DFT results

1. Zr$_4$CN$_2$O in Cmmm: PBEsol unit cell volume 193.1 Å³, number of atoms in the cell 16
2. CoNi$_2$ in P-3m1: WC unit cell volume 31.29 Å³, number of atoms in the cell 3
3. Sc$_4$TiN$_5$ in I4/mmm: r2SCAN unit cell volume (Z = 2) 218.8 Å³
4. HfOSe in P4/nmm: LDA unit cell volume (6 atoms) 84.39 Å³
5. RbRhIO$_6$ in P312: r2SCAN unit cell volume (9 atoms) 148.1 Å³
6. CaN$_6$ in P2$_1$/m: PBEsol unit cell volume (14 atoms) 179.6 Å³
7. TiVGe$_2$ in Pmmm: r2SCAN unit cell volume (Z = 1) 60.36 Å³
8. LaAuGe in P-6m2: r2SCAN unit cell volume (3 atoms) 72.41 Å³